First-principles data

When monoclinic CH6N2 in P2_1/c is calculated with r2SCAN+rVV10, the energy separation ΔE to the next valence band is 0.00 eV.
When monoclinic C9H7N7 in Pc is calculated with r2SCAN+rVV10, the energy separation ΔE to the next valence band is 0.00 eV.
We ran r2SCAN on CuCdRhF6 in P42nm and found that its energy separation ΔE to the next valence band is 0.00 eV.
We ran r2SCAN on LiPbP3O9 in P-1 and found that its energy separation ΔE to the next valence band is 0.09 eV.